First-principles data

Nb5IrRh4 (P4/mmm); EV93; mean density of states in a window of roughly ±0.2 eV centred on E_F 0.837 states/eV per atom
La2Au3Zn5 (Ibam); r²SCAN; electric field gradient (EFG) V_zz at lanthanum nuclei 4.98 ×10²¹ V/m²; magnitude of the La quadrupole coupling constant 24.8 MHz; highest La NQR frequency 5.32 MHz